crystal	symmetry	case	functional	remark	formation energy [eV/atom]	measured
tetragonal CoGa<sub>5</sub>La	P4/mmm, No. 123	-	PBEsol	-	-0.5	-
bandylite (BClCuH<sub>4</sub>O<sub>4</sub>)	-	-	r²SCAN	-	-1.3	-
monoclinic AsH<sub>4</sub>Rb	C2, No. 5	-	rev-vdW-DF2	doubtful: it includes the strain energy of another functional's geometry	0.1	-
trigonal As<sub>3</sub>B<sub>2</sub>In<sub>4</sub>Sb<sub>3</sub>	P3m1, No. 156	-	TM	-	0.4	-
Mg14ZnMnO16	P4/mmm	-	r2SCAN+U	-	-2.9	-
monoclinic C<sub>2</sub>Ta<sub>5</sub>Zr	C2, No. 5	-	r²SCAN	-	-0.4	-
monoclinic InLaN<sub>8</sub>Sc<sub>6</sub>	C2/m, No. 12	-	rSCAN	-	-1.7	-
orthorhombic B<sub>2</sub>NbTi	Amm2, No. 38	-	r²SCAN	-	-0.9	-
K2HOCl	P21/m	-	MACE-MPA-0 (machine-learned potential)	-	-1.7	-
monoclinic Be<sub>2</sub>GeN<sub>4</sub>Si	Pc, No. 7	-	r²SCAN	-	-1.1	-
Ti18TaFeC20	I4/m	-	r²SCAN	-	-0.9	-
orthorhombic I<sub>2</sub>LiO<sub>4</sub>Sb<sub>3</sub>	Amm2, No. 38	-	r²SCAN	-	-1.2	-
Y2SeF4	R-3m	-	r²SCAN	-	-3.9	-
triclinic Ag<sub>8</sub>B<sub>7</sub>C<sub>32</sub>N<sub>32</sub>Pt	P1, No. 1	-	r²SCAN	-	0.3	-
C6H7Cl2N	P21/c	-	r2SCAN+rVV10	-	-0.2	-
PdCuO2	R-3m	-	r²SCAN	-	-0.5	-
schneiderhöhnite (As<sub>5</sub>Fe<sub>4</sub>O<sub>13</sub>)	-	-	r2SCAN+U	-	-1.5	-
CaP	P63/mmc	-	r²SCAN	-	-1.3	-
KVCl3	P63/mmc	-	r2SCAN+U+rVV10	-	-1.9	KVCl3 (phase not stated): formation enthalpy -2.039 eV/atom
monoclinic Cd<sub>2</sub>SnTe<sub>5</sub>Zn<sub>2</sub>	Cm, No. 8	Cm-ordered, unlike-pair fraction 53%	rev-vdW-DF2	doubtful: it includes the strain energy of another functional's geometry	-0.3	-
monoclinic CS<sub>3</sub>V<sub>3</sub>	P2<sub>1</sub>/m, No. 11	-	r²SCAN	-	-0.9	-
monoclinic BeSn<sub>2</sub>Te<sub>4</sub>Zn	C2/m, No. 12	-	HSE06	doubtful: it includes the strain energy of another functional's geometry	-0.1	-
RaAs2O6	P-31m	-	HSE06	-	-1.8	-
rhombohedral CuLiPbRh<sub>2</sub>SnZr<sub>2</sub>	R3m, No. 160	-	r2SCAN+rVV10	-	-0.6	-
trigonal CrMoN<sub>4</sub>V<sub>2</sub>	P3m1, No. 156	P3m1-ordered, unlike-pair fraction 4%	SevenNet-l3i5 (machine-learned potential)	-	-0.8	-
CsGaHP3O10	P2/c	-	r²SCAN	-	-2.3	-
monoclinic Al<sub>3</sub>Ca<sub>2</sub>Se<sub>6</sub>	C2/m, No. 12	-	HSE06	-	-1.2	-
K2PdP2	Cmcm	-	r2SCAN+rVV10	-	-0.6	-
monoclinic Ag<sub>4</sub>Ge<sub>2</sub>HgS<sub>7</sub>	Cc, No. 9	-	HSE06	-	-0.3	-
orthorhombic AuSe<sub>2</sub>	Pma2, No. 28	-	r²SCAN	-	-0.1	-
Rh2Ag	P-3m1	-	RPA@r2SCAN	-	0.2	-
tetragonal InN<sub>5</sub>Sc<sub>4</sub>	I4/m, No. 87	-	r²SCAN	-	-1.7	-